Calculated properties

Q: What does r2SCAN+rVV10 give for C2H6CuISe (P2_1/c)?
A: The volume is 13.2 Å³ per atom.

Q: What does r2SCAN with HSE06 band edges give for an Al-on-Y antisite (AlY) in YAB (YAl3(BO3)4) (R32)?
A: The emission width at 300 K (hole capture at charge -1) is 0.89 eV.